DFT results

InAu2CuO6 (#15) by r2SCAN+rVV10 → formation energy -0.7 eV/atom